Computed values

Formula, Symmetry, System, Theory, Result
InGa2As3, P63mc, on the lattice of InGa2P3, N12, theoretical Eg^dir 0.600 eV
(111)-oriented half-Heusler RuVSb surface, F-43m, "top layer V, then Ru", r²SCAN, E_vac − EF 3.9 eV